Simulation summary

- LuTa$_3$O$_9$ (P2$_1$/m): r²SCANh magnetic moment per formula unit 0.00 μB
- RbMg$_4$AlV$_4$Si$_{16}$O$_{48}$ (P$\bar{1}$): r²SCAN net magnetic moment per formula unit 0.00 μB
- Ag$_3$CrH$_6$ (C2/m): PBEsol (remark: another spin order may be lower) magnetic moment per formula unit 2.99 μB
- RbCuGeS$_3$ (P222$_1$): r²SCAN+rVV10 magnetic moment 0.00 μB per formula unit
- Ba$_2$PdGa (R3m): r²SCAN+rVV10 net moment per formula unit 0.75 μB
- TlScMo$_2$O$_8$ (P$\bar{3}$m1): r²SCAN+rVV10 magnetic moment 0.00 μB/formula unit
- YCu$_6$O$_8$Cl (Fm$\bar{3}$m): r²SCAN total spin moment per formula unit 2.00 μB
- NaLi$_2$P (P6$_3$/mmc): r²SCAN magnetic moment 0.00 μB per formula unit